Task: estimate the DFT (r2SCAN) result for Y2Rh2Ga in Immm.
Answer: Re εr at 633 nm wavelength 1.1 and Im(ε) at 633 nm 14

Task: estimate the DFT (r2SCAN) result for FeRh₄Ge₂ in R3̄m, No. 166.
Answer: Re εr at 633 nm wavelength 5.3 and Im(ε) at 633 nm 27

Q: What does r²SCAN+rVV10 give for Hf4SnTe5 in C2/m?
A: The Re εr at 633 nm wavelength is 5.1 and the Im(ε) at 633 nm is 13.

Task: estimate the DFT (r2SCAN) result for YbPd₂SiP in I4mm, No. 107.
Answer: Re εr at 633 nm wavelength -1.6 and Im(ε) at 633 nm 14

Task: estimate the DFT (r2SCAN) result for MgPdIn₄ in Cmcm, No. 63.
Answer: Re εr at 633 nm wavelength -23 and Im(ε) at 633 nm 30

Q: What does DFT (r2SCAN) give for RuPdZnSn in Pmmm, No. 47?
A: The Re εr at 633 nm wavelength is 0.78 and the Im(ε) at 633 nm is 14.

Task: estimate the DFT (r2SCAN) result for Ba₅Rh₂Au in I4/mcm, No. 140.
Answer: Re εr at 633 nm wavelength -1.3 and Im(ε) at 633 nm 17

Task: estimate the DFT (r2SCAN) result for Y₈S₇ in Fm3̄m, No. 225.
Answer: Re εr at 633 nm wavelength -7.9 and Im(ε) at 633 nm 6.4

Q: What does DFT (r2SCAN) give for Ca₂ScPt₄Ga₃ in P4̄m2, No. 115?
A: The Re εr at 633 nm wavelength is -6.0 and the Im(ε) at 633 nm is 15.

Task: estimate the DFT (r2SCAN) result for ScNi₄Ga₂ in Fmmm, No. 69.
Answer: Re εr at 633 nm wavelength -2.2 and Im(ε) at 633 nm 14

Task: estimate the DFT (r2SCAN) result for MgPt3Ga3 in R-3.
Answer: Re εr at 633 nm wavelength 2.1 and Im(ε) at 633 nm 27

Task: estimate the DFT (r2SCAN) result for Ta₂Fe in I4/mmm, No. 139.
Answer: Re εr at 633 nm wavelength -0.26 and Im(ε) at 633 nm 32

Q: What does r²SCAN+rVV10 give for SrZn₃Sb₃ in R3̄, No. 148?
A: The Re εr at 633 nm wavelength is 8.1 and the Im(ε) at 633 nm is 4.0.

Task: estimate the DFT (r2SCAN) result for Ti₂MoAu in P4/mmm, No. 123.
Answer: Re εr at 633 nm wavelength 9.7 and Im(ε) at 633 nm 32

Task: estimate the r²SCAN+rVV10 result for La₄GeBiTe₂ in P2/m, No. 10.
Answer: Re εr at 633 nm wavelength 7.6 and Im(ε) at 633 nm 7.3

Q: What does DFT (r2SCAN) give for Ni5CuGe3 in P63/mcm?
A: The Re εr at 633 nm wavelength is -0.04 and the Im(ε) at 633 nm is 13.